DFT results

Compound  Space group  Theory  Result
cubic CeIr2  Fd-3m, #227  MS2  cell volume V 424.1 Å³; number of formula units Z 8
rock-salt HgTe  -  DFT-PBE  conventional cell volume 232.1 Å³; number of formula units Z 4
trigonal NbV2Au9  P-3m1, #164  DFT-HSE06  cell volume V 213.4 Å³; number of atoms in the cell 12; volume per atom 17.79 Å³
NbMoSe4  Pmma  r2SCAN+rVV10  unit-cell volume (Z = 2) 256.8 Å³
cubic ScNiPdIn  F-43m, #216  MACE-MPA-0 (machine-learned potential)  unit cell volume 268.7 Å³; number of formula units Z 4
tetragonal Hg2SnGeAs4  I-42m, #121  AM05  unit cell volume 432.1 Å³; number of formula units Z 2; volume per atom 27.01 Å³
orthorhombic RuSb  Pnma, #62  DFT-r2SCAN  conventional cell volume 148.0 Å³; number of formula units Z 4
cubic TiMnCoGe  F-43m, #216  WC  cell volume V 191.4 Å³; number of formula units Z 4
tetragonal MgGeO3  P4mm, #99  PBE+D3(BJ)  unit-cell volume 57.01 Å³; number of formula units Z 1
tetragonal Mg5PdIn  P4/mmm, #123  SG4  volume of the conventional unit cell 146.7 Å³; number of atoms in the cell 7
orthorhombic Sc4ZrN5  Immm, #71  r2SCAN+rVV10  cell volume V 228.6 Å³; number of atoms in the cell 20
trigonal Ca5Sb2Te3Cl10  P-3m1, #164  r2SCAN+rVV10  conventional cell volume 579.2 Å³; number of formula units Z 1
GeSi2N4  Fd-3m  PET-OMAD-S (machine-learned potential)  conventional cell volume 491.7 Å³; number of formula units Z 8; volume per atom 8.780 Å³
hexagonal MoSe3  P6322, #182  PET-OMAD-S (machine-learned potential)  cell volume (8 atoms) 173.3 Å³; volume per atom 21.66 Å³
triclinic Hf8O15  P1, #1  DFT-r2SCAN  volume of the unit cell 275.1 Å³; number of formula units Z 1
La2Pd4ZnGa3  P-4m2  DFT-r2SCAN  conventional cell volume 195.5 Å³; number of formula units Z 1
orthorhombic Nb14RhZn  Cmmm, #65  DFT-r2SCAN  conventional cell volume (Z = 2) 559.4 Å³
tetragonal ZrO2  -  SevenNet-0 (machine-learned potential)  unit cell volume 70.51 Å³; number of atoms in the cell 6; volume per atom 11.75 Å³
triclinic LiAg3Te2  P-1, #2  r2SCAN+rVV10  volume of the conventional unit cell 267.5 Å³; number of atoms in the cell 12
triclinic Au2MoCO6  P-1, #2  r2SCAN+rVV10  cell volume V (80 atoms) 1217 Å³
ThAsTe  I4/mmm  r2SCAN+rVV10  cell volume V (Z = 4) 326.0 Å³
trigonal Hf2S  P-3m1, #164  DFT-r2SCAN  volume of the conventional unit cell 57.93 Å³; number of formula units Z 1; volume per atom 19.31 Å³
tausonite (SrTiO3)  -  revTPSS  conventional cell volume (Z = 1) 60.62 Å³
tetragonal Rh2VGe  I4/mmm, #139  DFT-PBE  cell volume (8 atoms) 111.4 Å³
cubic Ta3Ru  Fm-3m, #225  PET-MAD-S 1.6 (machine-learned potential)  unit-cell volume (Z = 4) 266.1 Å³
orthorhombic VWCo2Si2  Pmc21, #26  PET-OMat-S (machine-learned potential)  conventional cell volume (Z = 2) 148.1 Å³; volume per atom 12.34 Å³
monoclinic SrCa2CdBr8  P2/m, #10  r2SCAN+rVV10  unit-cell volume 388.1 Å³; number of formula units Z 1
MgTi2ON2  I4/mmm  DFT-r2SCAN  volume of the conventional unit cell (Z = 6) 340.6 Å³; volume per atom 9.460 Å³
tetragonal Zr2NiIn  P4/mmm, #123  optB86b-vdW  unit cell volume (Z = 1) 75.22 Å³; volume per atom 18.81 Å³
orthorhombic CuSbSe  Pmn21, #31  DFT (LDA)  unit cell volume 122.9 Å³; number of atoms in the cell 6
cubic Ru2GaGe  Fm-3m, #225  DFT-r2SCAN  unit-cell volume 215.8 Å³; number of formula units Z 4
Sb2O3  Fd-3m  r2SCAN+rVV10  volume of the conventional unit cell 1366 Å³; number of atoms in the cell 80